Computed values

With PET-MAD-S 1.6 (machine-learned potential), we obtain for LaIrSi3 (I4mm) a unit-cell volume (10 atoms) of 180.7 Å³ and a volume per atom of 18.07 Å³.
With r2SCAN+rVV10, we obtain for AlSiTe (R-3m) a unit-cell volume (hexagonal axes) of 488.3 Å³ and a number of formula units Z of 6.
With r2SCAN+rVV10, we obtain for C4H14N2O16Se6Zn2 (P-1) a unit-cell volume (44 atoms) of 460.2 Å³.
Calculations on Sc2Pt3Si2 (Pbam) with r²SCAN yield a unit-cell volume (14 atoms) of 224.4 Å³.
With MACE-MPA-0 (machine-learned potential), we obtain for Ga5InN6 (P2/m) a unit-cell volume (12 atoms) of 128.6 Å³.
With HSE06, we obtain for TaNbNi (Cmmm) a unit-cell volume of 183.6 Å³ and a number of formula units Z of 4.
With r2SCAN+rVV10, we obtain for Rb3TaS4 (Pnma) a unit-cell volume of 1007 Å³ and a number of formula units Z of 4.
Calculations on LaAl2Si2 (P-3m1) with optB88-vdW yield a unit-cell volume (Z = 1) of 109.6 Å³.
With r2SCAN+rVV10, we obtain for CuMgInTe3 (Cm) a unit-cell volume (12 atoms) of 372.2 Å³.
Calculations on barium hexaboride (Pm-3m) with r²SCAN yield a unit-cell volume (7 atoms) of 78.19 Å³ and a volume per atom of 11.17 Å³.
Calculations on HfZr3Ta4Nb4 (Cm) with r²SCAN yield a unit-cell volume of 466.7 Å³ and a number of formula units Z of 2.
Calculations on Cs3RbS2 (P-4m2) with r2SCAN+rVV10 yield a unit-cell volume of 255.0 Å³ and a number of formula units Z of 1.
With PBEsol, we obtain for Ti2WCu4Al (P2_1/m) a unit-cell volume of 218.1 Å³ and a number of atoms in the cell of 16.
Calculations on Pb2Si2CGe3 (Cmm2) with SOGGA yield a unit-cell volume (Z = 2) of 356.0 Å³.
Calculations on cubic rubidium niobate with WC yield a unit-cell volume (5 atoms) of 65.04 Å³.
Calculations on Hf3Zr5C2N6 (Pm) with r²SCAN yield a unit-cell volume of 193.8 Å³, a number of atoms in the cell of 16 and a volume per atom of 12.11 Å³.
Calculations on sulfur (Pm-3m) with LDA yield a unit-cell volume of 16.24 Å³ and a number of atoms in the cell of 1.
Calculations on yttrium bromide (C2/m) with r2SCAN+D3(BJ) yield a unit-cell volume of 558.3 Å³, a number of formula units Z of 4 and a volume per atom of 34.89 Å³.
With LDA, we obtain for MgAg2ZrSe4 (I-42m) a unit-cell volume of 416.0 Å³, a number of atoms in the cell of 16 and a volume per atom of 26.00 Å³.
Calculations on MnRhNiPb (F-43m) with PBEsol yield a unit-cell volume of 239.1 Å³ and a number of formula units Z of 4.
Calculations on rhodium with GFN1-xTB (tight binding) yield a unit-cell volume of 56.92 Å³ and a number of atoms in the cell of 4.
Calculations on Rb2NaCaF6 (Fm-3m) with r²SCAN yield a unit-cell volume (Z = 4) of 693.6 Å³.
With rVV10, we obtain for InSbS3 (Cmc2_1) a unit-cell volume of 495.1 Å³ and a number of formula units Z of 4.
With r²SCAN, we obtain for Sc3CuO6 (P-1) a unit-cell volume of 109.0 Å³ and a number of atoms in the cell of 10.
With SevenNet-l3i5 (machine-learned potential), we obtain for Ag2CuSnSe4 (I-42m) a unit-cell volume of 422.4 Å³ and a number of formula units Z of 2.
With B1WC, we obtain for CdMn2SnO6 (R3) a unit-cell volume (hexagonal axes, Z = 3) of 338.3 Å³ and a volume per atom of 11.28 Å³.
With r2SCAN+rVV10, we obtain for RbW2O6F (C2) a unit-cell volume (60 atoms) of 912.6 Å³ and a volume per atom of 15.21 Å³.
With r²SCAN, we obtain for LaAgNb2O7 (I-4m2) a unit-cell volume of 324.1 Å³ and a number of formula units Z of 2.
Calculations on AuThN (P4/nmm) with r²SCAN yield a unit-cell volume of 121.9 Å³ and a number of atoms in the cell of 6.
With MACE-MPA-0 (machine-learned potential), we obtain for Ca2P2O7 (C2/m) a unit-cell volume of 296.6 Å³ and a number of atoms in the cell of 22.
Calculations on B19 WIr with r²SCAN yield a unit-cell volume of 59.80 Å³, a number of formula units Z of 2 and a volume per atom of 14.95 Å³.
With PBEsol, we obtain for MgCd3Se2Te2 (Cmm2) a unit-cell volume of 490.5 Å³ and a number of atoms in the cell of 16.